Calculations on orthorhombic nitrosyl fluoride in P2₁2₁2₁, no. 19 with PET-OMat-S+D3(BJ) (machine-learned potential) yield a volume of the conventional unit cell (12 atoms) of 188.8 Å³.